Simulation summary

formula, symmetry, functional, Mn 3d partial density of states at the Fermi level per eV per Mn atom, Ga 4s partial density of states at the Fermi level per eV per Ga atom, Ga 4p partial density of states at the Fermi level per eV per Ga atom
intermetallic MnGa3, No. 62, r2SCAN, 0.69, 0.033, 0.16